defect chalcopyrite CdAl2Te4 (I-4) by HSE06 with spin-orbit coupling where it matters, at 300 K → m*_DOS,h (HSE06) 0.58 mₑ